Calculated properties

When W in dilute solid solution in Hf6C5N in C2/m is calculated with r2SCAN, the solution energy of W is 0.48 eV, the W solution enthalpy at saturation is 0.84 eV and the lattice volume change per dissolved tungsten atom is -5.0 Å³.